Simulation summary

We ran r2SCAN on tetragonal Zn₂HgCdS₄ in I-42m (-2% uniaxial strain along [001]) and found that its volume is 22 Å³ per atom. When monoclinic TaZr₂HfSe₈ in P2/m is calculated with rev-vdW-DF2, the volume is 24 Å³ per atom. We ran r2SCAN on rhombohedral VTi₇Mg₄O₁₆ in R-3m and found that its volume is 11 Å³ per atom. When orthorhombic HfTa₃O₈ in Pmmm is calculated with PBEsol (remark: doubtful: the cell isn't fully relaxed), the volume is 10 Å³ per atom. We ran r2SCAN on trigonal IrRu₃ in P3m1 (-3.6% biaxial strain in the (0001) plane) and found that its volume is 13 Å³ per atom. We ran SevenNet-0 (machine-learned potential) on orthorhombic PtRuO₄ in Cmmm (at 4 GPa) and found that its volume is 11 Å³ per atom. When rhombohedral CdLiP in R-3m is calculated with SCAN, the volume is 19 Å³ per atom. When monoclinic NpLi₅S₆ in C2/m is calculated with r2SCAN, the volume is 18 Å³ per atom.